Simulation summary

Within r2SCAN, TiPt2Al7 (I4/mmm, #139) is found to have a cell volume (20 atoms) of 330.4 Å³.

Within r2SCAN+SOC, Ti3MoPb2 (Cmmm, #65) is found to have a cell volume (12 atoms) of 221.6 Å³ and a volume per atom of 18.46 Å³.

Cu2HgIn2S5 (Cm, #8) was studied in MACE-MPA-0 (machine-learned potential), where its cell volume (20 atoms) equals 459.1 Å³.

Rb2CrF6 (Fm-3m) was studied in revTPSS, where its cell volume equals 648.8 Å³, its number of atoms in the cell equals 36 and its volume per atom equals 18.02 Å³.

wurtzite indium antimonide was studied in SevenNet-0 (machine-learned potential), where its cell volume equals 146.2 Å³, its number of atoms in the cell equals 4 and its volume per atom equals 36.55 Å³.

Within HISS, LaIn2HgSi (I4mm, #107) is found to have a cell volume of 245.3 Å³, a number of formula units Z of 2 and a volume per atom of 24.53 Å³.

Within r2SCAN, KPt4Ge (Cmcm, #63) is found to have a cell volume (Z = 4) of 478.3 Å³.

Within PET-OMAD-S (machine-learned potential), InB6N4As3 (Imm2) is found to have a cell volume of 283.2 Å³, a number of atoms in the cell of 28 and a volume per atom of 10.11 Å³.